First-principles data

r²SCAN+rVV10 run on Cs2Pd3S4 in Fmmm finished: field gradient Vzz (Cs) = -6.22 ×10²¹ V/m², field gradient's asymmetry (Cs) = 0.07, quadrupole coupling size (Cs) = 0.516 MHz, highest NQR line (Cs) = 0.111 MHz, field gradient Vzz (S) = -1.66 ×10²¹ V/m², field gradient's asymmetry (S) = 0.32
r²SCAN+rVV10 run on Ra3NCl3 in C2/m finished: field gradient Vzz (N) = 1.51 ×10²¹ V/m², field gradient's asymmetry (N) = 0.22, quadrupole coupling size (N) = 0.748 MHz, highest NQR line (N) = 0.601 MHz
r2SCAN meta-GGA run on Mo3PtN in Pm-3m finished: field gradient Vzz (Mo) = -10.0 ×10²¹ V/m², field gradient's asymmetry (Mo) = 0.00, quadrupole coupling size (Mo) = 5.32 MHz, highest NQR line (Mo) = 1.60 MHz, field gradient Vzz (Pt) = 0.00 ×10²¹ V/m², field gradient Vzz (N) = 0.00 ×10²¹ V/m²
r2SCAN meta-GGA run on ScTi3Co4 in P4/mmm finished: field gradient Vzz (Sc) = 0.03 ×10²¹ V/m², field gradient Vzz (Co) = 0.45 ×10²¹ V/m², field gradient's asymmetry (Co) = 0.71, quadrupole coupling size (Co) = 4.57 MHz, highest NQR line (Co) = 0.927 MHz
r2SCAN meta-GGA run on SrIrIn3Ga in Pmma finished: field gradient Vzz (Sr) = 3.88 ×10²¹ V/m², field gradient's asymmetry (Sr) = 0.94, quadrupole coupling size (Sr) = 28.6 MHz, highest NQR line (Sr) = 4.41 MHz, field gradient Vzz (Ga) = -20.4 ×10²¹ V/m², field gradient's asymmetry (Ga) = 0.09
r²SCAN+rVV10 run on CuGaICl3 in P1 finished: field gradient Vzz (Cu) = 0.90 ×10²¹ V/m², field gradient's asymmetry (Cu) = 0.89, quadrupole coupling size (Cu) = 4.81 MHz, highest NQR line (Cu) = 2.70 MHz, field gradient Vzz (Ga) = -0.90 ×10²¹ V/m², field gradient's asymmetry (Ga) = 0.45
r2SCAN meta-GGA run on Sc3Au2In3 in P-62m finished: field gradient Vzz (Sc) = 2.50 ×10²¹ V/m², field gradient's asymmetry (Sc) = 0.74, quadrupole coupling size (Sc) = 13.3 MHz, highest NQR line (Sc) = 2.69 MHz, field gradient Vzz (In) = -8.14 ×10²¹ V/m², field gradient's asymmetry (In) = 0.14
r²SCAN+rVV10 run on YNpCl6 in C2 finished: field gradient Vzz (Y) = 1.72 ×10²¹ V/m², field gradient's asymmetry (Y) = 0.10
r2SCAN meta-GGA run on Ca8MgPd2 in C2/m finished: field gradient Vzz (Mg) = -0.79 ×10²¹ V/m², field gradient's asymmetry (Mg) = 0.01, quadrupole coupling size (Mg) = 3.82 MHz, highest NQR line (Mg) = 1.15 MHz, field gradient Vzz (Pd) = -2.30 ×10²¹ V/m², field gradient's asymmetry (Pd) = 0.38
r2SCAN meta-GGA run on MgCuAl3 in Pnma finished: field gradient Vzz (Mg) = 0.79 ×10²¹ V/m², field gradient's asymmetry (Mg) = 0.43, quadrupole coupling size (Mg) = 3.80 MHz, highest NQR line (Mg) = 1.10 MHz, field gradient Vzz (Cu) = 0.65 ×10²¹ V/m², field gradient's asymmetry (Cu) = 0.86
r²SCAN+rVV10 run on Cs2USb2S6 in C2/m finished: field gradient Vzz (Sb) = -32.4 ×10²¹ V/m², field gradient's asymmetry (Sb) = 0.50, quadrupole coupling size (Sb) = 426 MHz, highest NQR line (Sb) = 122 MHz
r2SCAN meta-GGA run on Y3NiPt2In3 in P-62m finished: field gradient Vzz (In) = -2.40 ×10²¹ V/m², field gradient's asymmetry (In) = 0.60, quadrupole coupling size (In) = 44.9 MHz, highest NQR line (In) = 7.26 MHz